Calculated properties

compound  symmetry  system  method  remark  result
Y4Ni3HfO14  R-3m  temperature: 300  r²SCAN+U  -  largest principal value of the r2SCAN+U BTE lattice thermal conductivity tensor at 300 K 4.35 W/m·K; average lattice thermal conductivity of the isotopically pure crystal at 300 K (BTE, r2SCAN+U) 4.27 W/m·K; four-phonon contribution to the total scattering rate of heat-carrying phonons at 300 K (BTE, r2SCAN+U) 24.5 %; mean free path at which the normalized cumulative κ_ph reaches 0.5 at 300 K in r²SCAN+U BTE calculations 41.9 nm; lattice thermal conductivity along the a axis at 300 K from the Boltzmann transport equation with r2SCAN+U 4.35 W/m·K; lattice contribution to the thermal conductivity along b at 300 K (Peierls–Boltzmann equation, r2SCAN with a Hubbard U correction) 4.35 W/m·K
Hg2Ni3O8  C2/m  temperature: 300  r²SCAN+U  -  largest principal value of the r2SCAN+U BTE lattice thermal conductivity tensor at 300 K 8.91 W/m·K; average lattice thermal conductivity of the isotopically pure crystal at 300 K (BTE, r2SCAN+U) 6.63 W/m·K; four-phonon contribution to the total scattering rate of heat-carrying phonons at 300 K (BTE, r2SCAN+U) 5.3 %; mean free path at which the normalized cumulative κ_ph reaches 0.5 at 300 K in r²SCAN+U BTE calculations 27.6 nm; lattice thermal conductivity along the a axis at 300 K from the Boltzmann transport equation with r2SCAN+U 5.53 W/m·K; lattice contribution to the thermal conductivity along b at 300 K (Peierls–Boltzmann equation, r2SCAN with a Hubbard U correction) 6.00 W/m·K
PbMn2O6  P-31m  temperature: 300  r²SCAN+U  without scattering by spins  largest principal value of the r2SCAN+U BTE lattice thermal conductivity tensor at 300 K 19.08 W/m·K; average lattice thermal conductivity of the isotopically pure crystal at 300 K (BTE, r2SCAN+U) 18.47 W/m·K; lattice thermal conductivity along the a axis at 300 K from the Boltzmann transport equation with r2SCAN+U 19.08 W/m·K; lattice contribution to the thermal conductivity along b at 300 K (Peierls–Boltzmann equation, r2SCAN with a Hubbard U correction) 19.08 W/m·K; r²SCAN+U Boltzmann transport lattice thermal conductivity κ_lat along [001] at 300 K 17.02 W/m·K